First-principles data

Calculations on ordered Na$_{0.5}$Li$_{0.5}$O (P6$_3$/mmc) with RPA@r2SCAN yield an E$_{form}$ of -1.48 eV per atom.
Calculations on zinc-blende BeSe (F-43m) (biaxial ε$_∥$ = +1.5%, (001) plane) with r2SCAN-L yield a calculated energy gap of 2.86 eV. When unstrained BeSe (adamantine, F-43m) is measured, the band gap is 4.3 eV (300 K).